At the r2SCAN shifted to the HSE06 gap level, RbRhH4 (P-1, triclinic) shows a RI at 589 nm (vibration direction 20° from b) of 1.85, a refractive index at 47° from [001] at a wavelength of 589 nm of 1.93 and a refractive index along the a axis at 589 nm of 3.00.
At the r2SCAN shifted to the HSE06 gap level, LuAg5F8 (I-4, tetragonal) shows an ordinary refractive index at 589 nm of 1.85 and a c-axis refractive index at 589 nm of 1.84.
According to r2SCAN+rVV10 shifted to the HSE06 gap, C6H3N3O2S (P21/c) has a refractive index at 589 nm in a direction 41° from the a axis of 1.95, a n (E ∥ b, λ = 589 nm) of 2.22 and a refractive index at 48° from [001] at a wavelength of 589 nm of 2.42.
According to r2SCAN shifted to the HSE06 gap, Na3LiZr2O6 (C2/m, monoclinic) has an index of refraction at 589 nm for light polarized perpendicular to the ab-plane of 1.81, a n (E ∥ b, λ = 589 nm) of 1.89 and a refractive index along the a axis at 589 nm of 1.89.
According to r2SCAN+rVV10 shifted to the HSE06 gap, C8H18Cu3N12O6S2 (P-1, triclinic) has a RI at 589 nm (vibration direction 34° from b) of 1.61, a refractive index at 589 nm in a direction 40° from the a axis of 1.70 and a refractive index at 43° from [001] at a wavelength of 589 nm of 2.01.
According to r2SCAN+U+rVV10 shifted to the HSE06 gap, Rb3Na3CrBr8 (C2/m, monoclinic) has a refractive index along a* (λ = 589 nm) of 1.64, a n (E ∥ b, λ = 589 nm) of 1.66 and a c-axis refractive index at 589 nm of 1.67.
According to r2SCAN+rVV10 shifted to the HSE06 gap, FrTlI2 (R-3m) has an ordinary refractive index at 589 nm of 2.08 and a c-axis refractive index at 589 nm of 2.05.
At the r2SCAN+U shifted to the HSE06 gap level, Fe3P6O20 (C2221, orthorhombic) shows a refractive index along the a axis at 589 nm of 1.50, a n (E ∥ b, λ = 589 nm) of 1.61 and a c-axis refractive index at 589 nm of 0.35.
At the r2SCAN shifted to the HSE06 gap level, Ba2WN3 (P-1, triclinic) shows a refractive index at 589 nm in a direction 24° from the a axis of 2.54, a principal refractive index at 589 nm approximately along b* of 2.76 and a refractive index at 47° from [001] at a wavelength of 589 nm of 3.00.
At the r2SCAN shifted to the HSE06 gap level, AgBiCu2F8 (I422, tetragonal) shows an ordinary refractive index at 589 nm of 1.70 and a c-axis refractive index at 589 nm of 1.74.
At the r2SCAN+rVV10 shifted to the HSE06 gap level, C10H16ClN (P21, monoclinic) shows a refractive index nearly perpendicular to (100) at a wavelength of 589 nm of 1.63, a n (E ∥ b, λ = 589 nm) of 1.63 and a refractive index at 10° from [001] at a wavelength of 589 nm of 1.73.
According to r2SCAN+U shifted to the HSE06 gap, Ag2NiSnF8 (P2/m, monoclinic) has a refractive index at 589 nm in a direction 33° from the a axis of 1.56, a n (E ∥ b, λ = 589 nm) of 1.60 and a refractive index at 35° from [001] at a wavelength of 589 nm of 1.60.
At the r2SCAN+rVV10 shifted to the HSE06 gap level, KYCuBr5 (C2/c, monoclinic) shows a refractive index at 23° from [001] at a wavelength of 589 nm of 1.85, a refractive index at 589 nm in a direction 44° from the a axis of 1.90 and a n (E ∥ b, λ = 589 nm) of 1.91.
According to r2SCAN+rVV10 shifted to the HSE06 gap, CoSCl (Pmmn) has a refractive index along the a axis at 589 nm of 3.32, a n (E ∥ b, λ = 589 nm) of 3.21 and a c-axis refractive index at 589 nm of 2.83.
According to r2SCAN+U+rVV10 shifted to the HSE06 gap, RbMn2PuBr8 (P-3, trigonal) has an ordinary refractive index at 589 nm of 1.78 and a c-axis refractive index at 589 nm of 1.81.
According to r2SCAN+rVV10 shifted to the HSE06 gap, C6H8CdN10O2 (Fdd2, orthorhombic) has a refractive index along the a axis at 589 nm of 1.80, a n (E ∥ b, λ = 589 nm) of 1.78 and a c-axis refractive index at 589 nm of 1.54.
At the r2SCAN+rVV10 shifted to the HSE06 gap level, C12H9BrN2O2S (P-1, triclinic) shows a RI at 589 nm (vibration direction 31° from b) of 1.59, a refractive index at 589 nm in a direction 32° from the a axis of 1.97 and a refractive index at 25° from [001] at a wavelength of 589 nm of 2.24.
According to r2SCAN shifted to the HSE06 gap, Sr2CuO2Cl (R-3m, rhombohedral) has an ordinary refractive index at 589 nm of 1.88 and a c-axis refractive index at 589 nm of 1.80.
At the r2SCAN+U shifted to the HSE06 gap level, TlCrP2O7 (P21/c, monoclinic) shows a refractive index at 589 nm in a direction 37° from the a axis of 1.80, a refractive index at 53° from [001] at a wavelength of 589 nm of 1.81 and a n (E ∥ b, λ = 589 nm) of 1.81.
At the r2SCAN shifted to the HSE06 gap level, TlSr2YCu2O7 (Pmm2, orthorhombic) shows a refractive index along the a axis at 589 nm of 2.60, a n (E ∥ b, λ = 589 nm) of 2.38 and a c-axis refractive index at 589 nm of 2.60.
At the r2SCAN+rVV10 shifted to the HSE06 gap level, Rb2NaNbS4 (P-1) shows a refractive index at 589 nm in a direction 22° from the a axis of 2.17, a RI at 589 nm (vibration direction 21° from b) of 2.19 and a refractive index at 15° from [001] at a wavelength of 589 nm of 2.23.
According to r2SCAN shifted to the HSE06 gap + SOC, Li2PbSnBr6 (R3, rhombohedral) has an ordinary refractive index at 589 nm of 2.30 and a c-axis refractive index at 589 nm of 2.24.
According to r2SCAN+U+rVV10 shifted to the HSE06 gap, FrTiBr3 (C2/m, monoclinic) has a refractive index at 589 nm in a direction 11° from the a axis of 1.90, a RI at 589 nm (vibration direction 11° from b) of 1.91 and a refractive index at 3° from [001] at a wavelength of 589 nm of 2.09.
At the r2SCAN shifted to the HSE06 gap level, KLi2BN2 (I4/mmm, tetragonal) shows an ordinary refractive index at 589 nm of 1.79 and a c-axis refractive index at 589 nm of 2.07.